Computed values

B2 NiAl (space group Pm-3m)
functional: r2SCAN
frequency of the highest optical mode at Γ in the computed cell: 366.0 1/cm
Poisson's ratio (Voigt–Reuss–Hill average): 0.291
longitudinal acoustic velocity (polycrystalline average): 6.943 km/s
transverse wave speed c$_T$ in a polycrystalline solid: 3.768 km/s
Debye temperature from elastic constants: 551.2 K
expt.: Poisson's ratio 0.313 (298 K)

monoclinic Br3 Cl5 Sr4 (space group Pm, #6)
functional: r2SCAN
frequency of the highest optical mode at Γ in the computed cell: 202.5 1/cm
E$_{mix}$ (ref. SrBr$_2$ and SrCl$_2$, both Pnma): 9.225 meV atom⁻¹

orthorhombic Ba3 O8 Pb1 V2 (space group Amm2, #38)
functional: MACE-MPA-0 (machine-learned potential)
frequency of the highest optical mode at Γ in the computed cell: 615.6 1/cm
E$_{mix}$ (ref. Ba$_2$VO$_4$ and Pb$_2$VO$_4$, both I4/mmm): -3.680 meV atom⁻¹

tetragonal Ba1 Fe1 Mn1 P2 (space group I$\bar{4}$m2, #119)
functional: PET-OMat-S (machine-learned potential)
frequency of the highest optical mode at Γ in the computed cell: 377.3 1/cm